* Bi₃InTa₄O₁₆ (space group P1, #1): r2SCAN meta-GGA electrons per atom (filled shells, Bi 6s) 1.8, band centre from the valence band top (filled shells, Bi 6s) -7.80 eV, electrons per atom (filled shells, Bi 6p) 1.2, band centre from the valence band top (filled shells, Bi 6p) -3.83 eV, electrons per atom (filled shells, In 5s) 0.5, band centre from the valence band top (filled shells, In 5s) -5.27 eV
* KTl₂PdF₆ (space group P2₁/c, #14): r2SCAN meta-GGA electrons per atom (filled shells, Pd 4d) 7.9, band centre from the valence band top (filled shells, Pd 4d) -3.02 eV, electrons per atom (filled shells, F 2p) 5.6, band centre from the valence band top (filled shells, F 2p) -3.62 eV
* C₁₀H₈Br₄Cu₂S₈ (space group P2₁/c, #14): r2SCAN+rVV10 electrons per atom (filled shells, Cu 3d) 9.7, band centre from the Fermi level (filled shells, Cu 3d) -1.39 eV, electrons per atom (filled shells, C 2p) 3.0, electrons per atom (filled shells, H 1s) 0.6, band centre from the Fermi level (filled shells, H 1s) -6.31 eV, electrons per atom (filled shells, S 3p) 3.8
* SrRh₂SnSb (space group P4/nmm, #129): r2SCAN meta-GGA electrons per atom (filled shells, Sb 5s) 1.6, band centre from the Fermi level (filled shells, Sb 5s) -10.23 eV, electrons per atom (filled shells, Sb 5p) 3.6, band centre from the Fermi level (filled shells, Sb 5p) -3.79 eV
* Gd3VO5(OH)3 (space group P21/m): r2SCAN+U electrons per atom (filled shells, O 2p) 4.9, band centre from the valence band top (filled shells, O 2p) -3.92 eV, electrons per atom (filled shells, H 1s) 0.3, band centre from the valence band top (filled shells, H 1s) -7.27 eV
* SrZr(PO₄)₂ (space group P-3m1, #164): r2SCAN meta-GGA electrons per atom (filled shells, Zr 4d) 1.7, band centre from the valence band top (filled shells, Zr 4d) -4.40 eV, electrons per atom (filled shells, P 3p) 1.0, band centre from the valence band top (filled shells, P 3p) -4.97 eV, electrons per atom (filled shells, O 2p) 5.0, band centre from the valence band top (filled shells, O 2p) -2.71 eV
* La2Zr2O5Se2 (space group I4/mmm): r2SCAN meta-GGA electrons per atom (filled shells, La 5d) 1.5, band centre from the valence band top (filled shells, La 5d) -3.14 eV, electrons per atom (filled shells, La 4f) 0.2, band centre from the valence band top (filled shells, La 4f) -2.00 eV, electrons per atom (filled shells, Zr 4d) 1.8, band centre from the valence band top (filled shells, Zr 4d) -4.62 eV
* K3Ce2HgS6 (space group C2/m): r2SCAN+rVV10 electrons per atom (filled shells, K 3p) 6.0, band centre from the Fermi level (filled shells, K 3p) -13.82 eV, electrons per atom (filled shells, Ce 5d) 2.0, electrons per atom (filled shells, Ce 4f) 1.1, band centre from the Fermi level (filled shells, Ce 4f) -0.89 eV, electrons per atom (filled shells, Hg 5d) 9.9
* SbH₃F₈ (space group P2₁, #4): r2SCAN+rVV10 electrons per atom (filled shells, F 2p) 5.6, band centre from the valence band top (filled shells, F 2p) -1.95 eV
* Zr₂RhAu₆ (space group C2/m, #12): r2SCAN meta-GGA electrons per atom (filled shells, Zr 4d) 3.0, band centre from the Fermi level (filled shells, Zr 4d) -3.31 eV, electrons per atom (filled shells, Rh 4d) 8.4, band centre from the Fermi level (filled shells, Rh 4d) -2.81 eV, electrons per atom (filled shells, Au 5d) 9.6, band centre from the Fermi level (filled shells, Au 5d) -5.02 eV
* Ce₂SnO₂ (space group I4/mmm, #139): r2SCAN meta-GGA electrons per atom (filled shells, Ce 5d) 1.5, band centre from the Fermi level (filled shells, Ce 5d) -4.34 eV, electrons per atom (filled shells, Ce 4f) 1.1, band centre from the Fermi level (filled shells, Ce 4f) -1.03 eV, electrons per atom (filled shells, Sn 5s) 1.5, band centre from the Fermi level (filled shells, Sn 5s) -6.84 eV
* La₁₂Ni₂Ir₅ (space group C2/m, #12): r2SCAN meta-GGA electrons per atom (filled shells, La 5d) 2.2, band centre from the Fermi level (filled shells, La 5d) -2.01 eV, electrons per atom (filled shells, La 4f) 0.2, band centre from the Fermi level (filled shells, La 4f) -2.05 eV, electrons per atom (filled shells, Ni 3d) 8.8, band centre from the Fermi level (filled shells, Ni 3d) -2.09 eV
* Ce2GeNbN5 (space group Cmc21): r2SCAN meta-GGA electrons per atom (filled shells, Ce 5d) 1.5, band centre from the Fermi level (filled shells, Ce 5d) -4.11 eV, electrons per atom (filled shells, Ce 4f) 1.1, band centre from the Fermi level (filled shells, Ce 4f) -1.09 eV, electrons per atom (filled shells, Ge 4s) 0.7, band centre from the Fermi level (filled shells, Ge 4s) -10.38 eV
* SrAs₃ (space group C2/m, #12): r2SCAN+rVV10 electrons per atom (filled shells, As 4s) 1.7, band centre from the valence band top (filled shells, As 4s) -10.98 eV, electrons per atom (filled shells, As 4p) 3.7, band centre from the valence band top (filled shells, As 4p) -3.23 eV
* PbTcO4 (space group P21/c): r2SCAN meta-GGA electrons per atom (filled shells, O 2p) 4.8, band centre from the Fermi level (filled shells, O 2p) -4.81 eV
* Y₄BiN₃ (space group P6₃/mmc, #194): r2SCAN meta-GGA electrons per atom (filled shells, Y 4d) 1.7, band centre from the Fermi level (filled shells, Y 4d) -3.40 eV, electrons per atom (filled shells, Bi 6s) 1.7, band centre from the Fermi level (filled shells, Bi 6s) -11.64 eV, electrons per atom (filled shells, Bi 6p) 3.5, band centre from the Fermi level (filled shells, Bi 6p) -3.27 eV
* K2CrHf2S6 (space group C2/m): r2SCAN meta-GGA electrons per atom (filled shells, K 3p) 6.0, band centre from the valence band top (filled shells, K 3p) -15.09 eV, electrons per atom (filled shells, Cr 3d) 4.7, band centre from the valence band top (filled shells, Cr 3d) -2.30 eV, electrons per atom (filled shells, Hf 5d) 2.6, electrons per atom (filled shells, S 3p) 4.8
* Ba₂TiO₃F (space group P4/nmm, #129): r2SCAN+U electrons per atom (filled shells, F 2p) 5.7, band centre from the valence band top (filled shells, F 2p) -7.21 eV
* InI2 (space group Pnna): r2SCAN+rVV10 electrons per atom (filled shells, In 5s) 1.5, band centre from the valence band top (filled shells, In 5s) -3.52 eV, electrons per atom (filled shells, In 5p) 1.3, electrons per atom (filled shells, I 5p) 5.2, band centre from the valence band top (filled shells, I 5p) -1.77 eV
* Sr₈CuAu₂ (space group C2/m, #12): r2SCAN meta-GGA electrons per atom (filled shells, Cu 3d) 9.9, band centre from the Fermi level (filled shells, Cu 3d) -3.17 eV, electrons per atom (filled shells, Au 5d) 9.9, band centre from the Fermi level (filled shells, Au 5d) -4.83 eV
* Zr₃PdPt₂In₂Al (space group Amm2, #38): r2SCAN meta-GGA electrons per atom (filled shells, In 5s) 1.1, band centre from the Fermi level (filled shells, In 5s) -6.51 eV, electrons per atom (filled shells, In 5p) 2.4, band centre from the Fermi level (filled shells, In 5p) -3.11 eV, electrons per atom (filled shells, Al 3p) 2.3, band centre from the Fermi level (filled shells, Al 3p) -3.36 eV
* C38H20N4O2 (space group P-1): r2SCAN+rVV10 electrons per atom (filled shells, C 2p) 2.7, band centre from the valence band top (filled shells, C 2p) -5.23 eV, electrons per atom (filled shells, H 1s) 0.7, band centre from the valence band top (filled shells, H 1s) -5.89 eV, electrons per atom (filled shells, O 2p) 4.1, band centre from the valence band top (filled shells, O 2p) -5.27 eV
* Sn₆SbTe₃Se₂ (space group C2/m, #12): r2SCAN+rVV10 electrons per atom (filled shells, Sn 5s) 1.8, band centre from the Fermi level (filled shells, Sn 5s) -6.30 eV, electrons per atom (filled shells, Sn 5p) 2.0, electrons per atom (filled shells, Sb 5s) 1.6, band centre from the Fermi level (filled shells, Sb 5s) -9.30 eV, electrons per atom (filled shells, Sb 5p) 3.5
* Sc₄Ru₂CuAl (space group R-3m, #166): r2SCAN meta-GGA electrons per atom (filled shells, Sc 3d) 1.9, band centre from the Fermi level (filled shells, Sc 3d) -2.01 eV, electrons per atom (filled shells, Ru 4d) 7.5, band centre from the Fermi level (filled shells, Ru 4d) -2.09 eV, electrons per atom (filled shells, Cu 3d) 9.7, band centre from the Fermi level (filled shells, Cu 3d) -3.45 eV